{"compound": "Li₂HCl", "space_group": "#166", "method": "r²SCAN", "hole mass (harmonic mean over directions) [m_e]": 0.853}
{"compound": "CdZnSn2O6", "space_group": "R3", "method": "PBEsol", "hole mass (harmonic mean over directions) [m_e]": 2.543, "shear modulus (Hill average) [GPa]": 44.04, "Young's modulus (Hill average) [GPa]": 120.2, "elastic constant C11 [GPa]": 276.5, "elastic constant C12 [GPa]": 143.2}
{"compound": "YTaN₂O", "space_group": "#26", "system": "under 10 GPa", "method": "SOGGA", "remark": "doubtful", "hole mass (harmonic mean over directions) [m_e]": 0.659}
{"compound": "Ti3Pt2NiSi3", "space_group": "P3m1", "system": "-2% uniaxial strain along [11-20]", "method": "AK13", "hole mass (harmonic mean over directions) [m_e]": 0.968}
{"compound": "H₄MnAs₃NS₆", "space_group": "#146", "method": "HSE06", "remark": "doubtful", "hole mass (harmonic mean over directions) [m_e]": 1.914}
{"compound": "SrTiF₆", "space_group": "#225", "method": "r²SCAN", "remark": "doubtful", "hole mass (harmonic mean over directions) [m_e]": 6.456}
{"compound": "NaCu2VS4", "space_group": "P-42m", "system": "-1.2% uniaxial strain along [110]", "method": "LDA", "remark": "doubtful", "hole mass (harmonic mean over directions) [m_e]": 0.791}
{"compound": "Na₄H₂O₂BrCl", "space_group": "#6", "method": "r2SCAN+D4", "remark": "doubtful", "hole mass (harmonic mean over directions) [m_e]": 1.236}
{"compound": "C8H24N6NiO4", "space_group": "P-1", "method": "rVV10", "remark": "doubtful", "hole mass (harmonic mean over directions) [m_e]": 3.685}
{"compound": "Cs4CuAg3Po4", "space_group": "I-42m", "method": "r²SCAN", "remark": "doubtful", "hole mass (harmonic mean over directions) [m_e]": 0.510}
{"compound": "NaScW₂O₈", "space_group": "#82", "method": "PBEsol", "remark": "doubtful", "hole mass (harmonic mean over directions) [m_e]": 2.078}
{"compound": "Zn3Se2Te", "space_group": "I-4m2", "method": "r²SCAN", "hole mass (harmonic mean over directions) [m_e]": 0.263, "median energy of the optical transitions [eV]": 5.478}
{"compound": "Ca₃SnGe₂Te₆", "space_group": "#1", "method": "AM05", "hole mass (harmonic mean over directions) [m_e]": 0.150}
{"compound": "Zn3Si2GeP6", "space_group": "C2", "method": "LDA", "hole mass (harmonic mean over directions) [m_e]": 0.240, "energy of mixing from ZnGeP2 and ZnSiP2 in the P-4m2 structure [meV/atom]": -0.489}
{"compound": "Pb₄H₆Cl₁₀Si₄", "space_group": "#2", "system": "under 1.5 GPa", "method": "GLLB-SC", "remark": "doubtful", "hole mass (harmonic mean over directions) [m_e]": 6.114}
{"compound": "Cs₄Sn₄BrCl₁₁", "space_group": "#6", "method": "PBEsol", "remark": "doubtful", "hole mass (harmonic mean over directions) [m_e]": 3.067}
{"compound": "BaSrAu₂O₈", "space_group": "#1", "method": "r²SCAN", "remark": "doubtful", "hole mass (harmonic mean over directions) [m_e]": 2.361}
{"compound": "C8H21NO4Te", "space_group": "P-1", "method": "LDA", "remark": "doubtful", "hole mass (harmonic mean over directions) [m_e]": 3.348}
{"compound": "SrCa₂Te₂Se", "space_group": "#12", "method": "PBEsol", "remark": "doubtful: it relaxed to a cell whose proportions differ from the given one's by over 8%", "hole mass (harmonic mean over directions) [m_e]": 0.344, "shear modulus (Hill average) [GPa]": 26.40, "Young's modulus (Hill average) [GPa]": 65.39, "highest zone-centre vibration of the computed cell [cm⁻¹]": 225.8, "energy of mixing from SrCa2Te3 and SrCa2Se3 in the P-3m1 structure [meV/atom]": 18.52, "Poisson's ratio (Hill average)": 0.238}
{"compound": "NaTaO3", "space_group": "Fd-3m", "method": "r²SCAN", "hole mass (harmonic mean over directions) [m_e]": 1.300}
{"compound": "CdHg₃Zn₄Te₈", "space_group": "#156", "method": "r²SCAN", "hole mass (harmonic mean over directions) [m_e]": 0.149, "shear modulus (Hill average) [GPa]": 17.84, "Young's modulus (Hill average) [GPa]": 47.15, "elastic constant C11 [GPa]": 67.75, "elastic constant C12 [GPa]": 33.39}
{"compound": "rocksalt BaO", "space_group": "#225", "system": "+3% shear, axes [001] and [110]", "method": "r²SCAN", "remark": "doubtful", "hole mass (harmonic mean over directions) [m_e]": 1.014}
{"compound": "Ca₂PdO₄", "space_group": "#65", "method": "vdW-DF3-opt1", "remark": "doubtful", "hole mass (harmonic mean over directions) [m_e]": 1.581}
{"compound": "H₄CrO₂Br₂", "space_group": "#12", "method": "HLE16", "remark": "doubtful", "hole mass (harmonic mean over directions) [m_e]": 2.840}
{"compound": "Co2BiAsS2", "space_group": "P21", "method": "mBJ", "hole mass (harmonic mean over directions) [m_e]": 0.425}
{"compound": "Y₃GaAlN₅", "space_group": "#160", "method": "HSE06", "remark": "doubtful", "hole mass (harmonic mean over directions) [m_e]": 0.784}
{"compound": "AgAuAl₂O₄", "space_group": "#187", "method": "PBEsol+D3", "hole mass (harmonic mean over directions) [m_e]": 0.470, "shear modulus (Hill average) [GPa]": 48.81, "Young's modulus (Hill average) [GPa]": 134.4, "elastic constant C11 [GPa]": 323.2, "elastic constant C12 [GPa]": 90.80}
{"compound": "Sr₂YO₃F", "space_group": "#129", "method": "r²SCAN", "hole mass (harmonic mean over directions) [m_e]": 1.163}
{"compound": "CsRbLi₂TiSe₄", "space_group": "#3", "method": "AK13", "hole mass (harmonic mean over directions) [m_e]": 1.537}
{"compound": "ZrSn₂PtS₈", "space_group": "#156", "system": "uniaxial [1-100] strain of +3%, laterally clamped", "method": "rev-vdW-DF2", "hole mass (harmonic mean over directions) [m_e]": 1.994, "energy relative to the unstrained cell [meV/atom]": 7.958, "uniaxial stress, positive in tension [GPa]": 3.952}
{"compound": "Cs₄Rb₄ZnHgBi₄", "space_group": "#12", "system": "under 1.5 GPa", "method": "r²SCAN", "remark": "doubtful", "hole mass (harmonic mean over directions) [m_e]": 1.088}
{"compound": "C₆H₁₀Cl₄N₄Sn", "space_group": "#2", "method": "r2SCAN+rVV10", "hole mass (harmonic mean over directions) [m_e]": 1.433}